Crystal	Space group	Functional	Remark	Net moment [μB/formula unit]
Bi2GeO5	Cmc21	HSE06 hybrid DFT	-	0.00
FeSi-type chromium monogermanide	-	r2SCAN meta-GGA	other calculations of this phase find no net moment	1.94
Ti3Zn2Ge	P4/mmm	PBEsol+SOC	another spin order may be lower	0.52
RaBaBr4	I41/amd	r2SCAN+rVV10	-	0.00